First-principles data

| Compound | Space group | Method | Result |
|---|---|---|---|
| orthorhombic Al2Cu2Sr3 | Pbcm | r²SCAN | μ_0M 0.017 T; spin polarisation P(E_F) 8 % |
| rhombohedral PuNa2CsI6 | R3 | r2SCAN+rVV10 | μ_0M 0.14 T |
| tetragonal Sn3Ru4Nb | I4/mmm | r²SCAN | μ_0M 0.082 T; spin polarisation P(E_F) 78 % |
| rhombohedral MoLiO2 | R-3m | r2SCAN+U | μ_0M 0.00 T; E(lowest non-FM order) − E(FM) -228 meV per magnetic atom |
| monoclinic CrMn7O16 | P2/m | r2SCAN+U | μ_0M 1.01 T |
| Cu3P2S8 | P-3m1 | r2SCAN+rVV10 | μ_0M 0.13 T; spin polarisation P(E_F) -8 % |
| cubic RhFeZr2 | Fm-3m | r²SCAN | μ_0M 0.18 T; spin polarisation P(E_F) 61 % |
| monoclinic WNa3F7 | Cm | r2SCAN+U | μ_0M 0.16 T |
| rhombohedral UCe3O8 | R-3m | r2SCAN+U | μ_0M 0.14 T; spin polarisation P(E_F) 100 % |
| orthorhombic AlZnLa3 | Cmcm | r²SCAN | μ_0M 0.092 T; spin polarisation P(E_F) 35 % |
| tetragonal CuPt2Pd | P4/mmm | r²SCAN | μ_0M 0.095 T; spin polarisation P(E_F) -20 % |
| orthorhombic Ir2CoCr | Pmm2 | r²SCAN | μ_0M 0.071 T; spin polarisation P(E_F) -40 % |
| monoclinic AuLiK3O4 | C2/c | r²SCAN | μ_0M 0.079 T; spin polarisation P(E_F) -100 % |
| triclinic Mg2Sr13 | P-1 | r²SCAN | μ_0M 0.016 T; spin polarisation P(E_F) 31 % |
| monoclinic Ti2PaNa3Te6 | C2/m | r2SCAN+rVV10 | μ_0M 0.14 T; spin polarisation P(E_F) 100 % |
| trigonal IrNaKF6 | P312 | r²SCAN | μ_0M 0.076 T |